Computed values

At the r2SCAN level, the ZrNi/Ge(110) metal-semiconductor junction shows an energy per unit interface area of 0.18 J m⁻².
At the r2SCAN level, Ba2MgSn3 in Cm shows an interband ε_2 at 3 eV of 14 and an interband ε_2 at 5 eV of 5.5.
According to r2SCAN+rVV10, Na2GeSe3 in P21/c has an elastic stiffness constant C44 of 11.5 GPa, an elastic stiffness constant C55 of 10.7 GPa, an elastic stiffness constant C66 of 6.3 GPa, an elastic stiffness constant C15 of 3.1 GPa, an elastic stiffness constant C25 of -2.7 GPa and an elastic stiffness constant C35 of -7.0 GPa.
According to r2SCAN, Cs2TlPaF8 in I-4m2 has a theoretical smallest direct gap of 4.31 eV and a theoretical E_g^SOC of 4.02 eV.
According to r2SCAN, Ba5Al5Si in P-6m2 has a shear modulus of 18.7 GPa, an elastic modulus (E) of 47.2 GPa, a Poisson coefficient of 0.26, a crystal density of 4.09 g/cm3, a B of 32.6 GPa and a universal anisotropy of 0.05.
According to r2SCAN, ZnAlPO in Pca21 has a softest optical mode frequency at q = 0 (negative if unstable) of 94.76 cm⁻¹, a mean high-frequency relative permittivity of 6.415 and an orientationally averaged refractive index in the long-wavelength limit of 2.533.
At the r2SCAN level, Ga4Al2As3Bi3 in P3m1 (strained +3.6% in shear between [11-20] and [0001]) shows a mean distance to the closest neighbouring atom of 2.540 Å, a shortest Bi–neighbor distance in the first coordination shell of 2.655 Å and a longest center-to-vertex distance in the Bi coordination polyhedron of 2.747 Å.
At the r2SCAN level, Ca3Mg7Pt4 in C2/m shows a n(Pt 5d) per atom summed over filled states of 9.5 and a platinum 5d band centre (filled states only, Fermi level at zero) of -3.21 eV.
According to r2SCAN, Sc3Hf2TaRu6 in Cmmm has a V/N of 16.4 Å³ per atom.
According to r2SCAN, YZr2Co9 in R-3m has an on-site magnetic moment m_Y of -0.22 μB and an on-site magnetic moment m_Zr of -0.44 μB.
According to r2SCAN shifted to the HSE06 gap, SrAgAsO4 in Imma has a refractive index at 589 nm for light polarized along a of 1.97, a n_b(589 nm) of 1.94 and a real part of the refractive index for E ∥ c at 589 nm of 1.93.
According to r2SCAN with HSE06 band edges, As on Ge's site in α-PbO2-type GeO2 in Pbcn (in the growth that favours it most) (remark: further charges may be stable) has an energy of formation for net charge +1 with the electron chemical potential at the VBM of -2.22 eV and an energy of formation for net charge -1 with the electron chemical potential at the VBM of 5.63 eV.
According to r2SCAN+rVV10, Sr6TeSe2S3 in C2/m has a √⟨u²⟩ per Cartesian component for Sr at 298 K of 0.096 Å, a √⟨u²⟩ per Cartesian component for Te at 298 K of 0.092 Å, a √⟨u²⟩ per Cartesian component for Se at 298 K of 0.095 Å and a √⟨u²⟩ per Cartesian component for S at 298 K of 0.096 Å.
At the SOGGA11-X level, HgMg7S6Se2 in P3m1 shows a theoretical min. direct gap of 4.282 eV and an optical transition energy (median) of 9.811 eV.
At the r2SCAN+rVV10 level, In0.05As0.32Se0.63 glass (remark: a learned potential made the glass; its conductivities tend to be high) shows a Cahill–Pohl κ_min at 300 K of 0.26 W m⁻¹ K⁻¹, a Cahill–Pohl κ_min(T → ∞) of 0.26 W m⁻¹ K⁻¹, a P-wave velocity V_P of 2.19 km/s and a transverse acoustic velocity of 1.14 km/s.
According to r2SCAN+U, Zn2Co3O8 in P-1 has an average atomic basin volume of zinc from Bader analysis of 9.6 Å^3, an average atomic basin volume of cobalt from Bader analysis of 6.6 Å^3 and an average atomic basin volume of oxygen from Bader analysis of 11.0 Å^3.
At the r2SCAN level, TbZnSn2 in P4/nmm shows a worst-axis resistivity scaling figure of merit ρ_0 × λ of 24.5 ×10⁻¹⁶ Ω m².
According to PBEsol, the Au2Ag7Ga2 (110) surface in C2/m (9.3 Å thick) has a mean distance to the closest neighbouring atom of 2.658 Å, an extent of the slab's atomic coordinates along the surface normal of 7.962 Å and a shortest interatomic distance of 2.607 Å.
According to r2SCAN, PbSn2Cd2Te5 in I4mm has a V/N of 31.2 Å³ per atom.
At the r2SCAN+rVV10 level, CsK4Bi4 in C2/m shows a magnetization M of 0.00 Bohr magnetons per atom.
According to r2SCAN, Cs2ZnH4 in I4/mmm has a theoretical min. direct gap of 2.281 eV.
According to r2SCAN, the LaNi2Sn2 (001) surface in P4/nmm (terminated by La over Sn) has a workfunction of 2.15 eV.
At the r2SCAN+rVV10 level, the GeVTe6 (100) surface in C2/m (terminated by 2 Te over 2 Te and Te) shows a vertical relaxation of surface tellurium (negative towards the centre of the slab) of 0.03 Å.
According to r2SCAN+rVV10, C7H13N3O3 in P21 has an elastic stiffness constant C44 of 2.6 GPa, an elastic stiffness constant C55 of 13.6 GPa, an elastic stiffness constant C66 of 3.0 GPa, an elastic stiffness constant C15 of -1.4 GPa, an elastic stiffness constant C25 of 1.5 GPa and an elastic stiffness constant C35 of -2.6 GPa.